Computed values

| compound | symmetry | theory | 5d-projected electron count per Ir site in the occupied bands | Ir 5d-band center vs. E_F (occupied states) [eV] | 2p-projected electron count per N site in the occupied bands | N 2p-band center vs. E_F (occupied states) [eV] |
|---|---|---|---|---|---|---|
| Ca3IrN3 | P63/m | r2SCAN | 7.2 | -4.20 | 4.5 | -3.67 |